DFT results

formula; space group; method; result
La4Pt2Bi; #63; r2SCAN; "V_zz at the Bi nucleus -16.5 ×10²¹ V/m²; EFG asymmetry parameter η at the Bi site 0.64; size of the Bi NMR quadrupolar coupling C_Q 169 MHz; highest-frequency Bi NQR line 27.1 MHz"
MnZn13; #12; r2SCAN; "V_zz at the Mn nucleus -4.18 ×10²¹ V/m²; EFG asymmetry parameter η at the Mn site 0.13; size of the Mn NMR quadrupolar coupling C_Q 33.4 MHz; highest-frequency Mn NQR line 9.97 MHz"
CaLa3Ru; Pmmm; r2SCAN; "V_zz at the Ca nucleus -1.31 ×10²¹ V/m²; EFG asymmetry parameter η at the Ca site 0.74; size of the Ca NMR quadrupolar coupling C_Q 1.29 MHz; highest-frequency Ca NQR line 0.261 MHz; V_zz at the Ru nucleus -0.66 ×10²¹ V/m²; EFG asymmetry parameter η at the Ru site 0.78"
Nb4InC2Bi; #187; r2SCAN; "V_zz at the Bi nucleus -39.2 ×10²¹ V/m²; EFG asymmetry parameter η at the Bi site 0.00; size of the Bi NMR quadrupolar coupling C_Q 400 MHz; highest-frequency Bi NQR line 66.6 MHz"